Formula; Symmetry; System; Functional; Remark; Result
Cr3Ni3Li4Te2O16; Cm; -; r²SCAN+U; -; D(EF) 0.15 per eV per atom
Li2Cs2SSe; P4mm; -; DFT (r2SCAN); -; enthalpy of formation -1.4 eV/atom
Cd5ZnBa5; Amm2; -; DFT-PBEsol; -; atomic volume 33 Å3/atom
Si4CSn2Ge; P1; -; LAK; -; density of states within about 0.4 eV of the Fermi energy 0.236 states/eV per atom
Al3MoNb2N6; P3m1; neutral Nb on the Al site (site 1 of 3), 48 atoms per supercell; DFT (r2SCAN); -; density of states within about 0.4 eV of the Fermi energy 0.381 states/eV per atom
Cu2Y2Te; P-6m2; -; DFT-PBEsol; -; lowest zone-center optical phonon frequency (negative if imaginary) 78.22 cm-1
Zn2Cu2NbTi2; C2/m; -; DFT (r2SCAN); -; "Zn 3d electron count per atom (filled states) 9.9; Zn 3d-band center vs. EF (occupied states) -7.26 eV"
SnVW2S8; Imm2; -; rev-vdW-DF2; -; atomic volume 19 Å3/atom
SnMnSr; P4/nmm; -; DFT (r2SCAN); -; net magnetic moment μ 0.0 μB per atom
ordered Mg0.5Zn0.5Au7; P4/mmm; -; DFT (r2SCAN); -; "interband ε2 at 0.5 eV 74; interband ε2 at 0.75 eV 28; interband ε2 at 1 eV 13; interband ε2 at 1.25 eV 7.6; interband ε2 at 1.5 eV 5.2; interband ε2 at 2 eV 3.0"
Zn4Cu8La; I4/mmm; -; DFT (r2SCAN); -; enthalpy of formation -0.1 eV/atom
BaBPO5; P3121; -; DFT (r2SCAN); -; "11 component of the elastic stiffness tensor in Voigt notation 147 GPa; 12 component of the elastic stiffness tensor in Voigt notation 59.5 GPa; 13 component of the elastic stiffness tensor in Voigt notation 40.4 GPa; 33 component of the elastic stiffness tensor in Voigt notation 238 GPa; 44 component of the elastic stiffness tensor in Voigt notation 36.3 GPa; 14 component of the elastic stiffness tensor in Voigt notation 4.2 GPa"
CaTe(100)/SiO2(001) (P41212) stack; -; -; r²SCAN+rVV10; -; shortest film–substrate distance 2.23 Å
CsN2H5S2O6; P212121; -; r²SCAN+rVV10; -; CBM effective mass 0.54 m_e
BaAu2F12; P-4m2; -; hybrid DFT (HSE06); -; "calculated direct gap Eg^dir 3.99 eV; calculated energy gap including spin-orbit interaction 3.91 eV; calculated direct band gap with SOC 3.91 eV"
Sn5CdSe6(010) surface; C2/m; 18.8 Å thick film; DFT-PBEsol; -; surface ionization potential 4.3 eV
Bi2Cu3La3Sb2; I213; temperature: 300, bands: hse06, carriers: holes, doping: 19; phonons at Γ and the response to a field (r²SCAN+rVV10); -; "ε_static as supplied to AMSET 28.8; effective PO phonon energy ħω_PO 16 meV"
hcp Li; P63/mmc; -; DFT (r2SCAN); -; "interband ε2 at 0.5 eV 0.02; interband ε2 at 0.75 eV 0.05; interband ε2 at 1 eV 1.6; interband ε2 at 1.25 eV 6.6; interband ε2 at 1.5 eV 3.3; interband ε2 at 2 eV 1.1"
Mg3ZnO4; Pm-3m; interstitial O; r²SCAN with HSE06 band edges; further charges may be stable; "(0/−2) level relative to the valence band maximum 3.71 eV; (0/−2) level's depth below the conduction band minimum 0.49 eV"
SnNi2; Fd-3m; -; DFT (LDA); -; lowest zone-center optical phonon frequency (negative if imaginary) -86.01 cm-1
RhMnNb6(110) surface; Pm-3; terminated by a half-occupied layer of Nb over 2 Nb and MnRh; DFT (r2SCAN); -; vertical relaxation of surface niobium (negative towards the centre of the slab) -0.42 Å
AuZr3C2; P63/mmc; -; DFT (r2SCAN); -; "interband ε2 at 3 eV 16; interband ε2 at 5 eV 8.3"
CuAlS2(101)/B6As(01-12) heterostructure; -; -; r²SCAN+rVV10 with HSE06 band edges; -; "valence band step from B6As to CuAlS2 0.355 eV; conduction band step from B6As to CuAlS2 0.0989 eV"
In4CuAg3Te8; P-4; calculated at 300 K; r²SCAN+rVV10; -; "frequency at 50% cumulative lattice thermal conductivity for 100 nm grains 28 cm-1; frequency at 90% cumulative lattice thermal conductivity for 100 nm grains 75 cm-1"